PBEsol gives WZ indium phosphide ([11-20]–[0001] shear strain: +4.5%) a lowest zone-center optical phonon frequency (negative if imaginary) of 50.01 cm-1.